Simulation summary

| compound | space group | observed | method | Mn spin moment [μB] |
|---|---|---|---|---|
| Mn2SiO4 | Pnma | ordered moment 4.33 μB (tephroite, single crystal, for Mn, 20 K, M2 site, antiferromagnetic component, in applied magnetic field, polarized neutron diffraction) | B3LYP | 4.25 |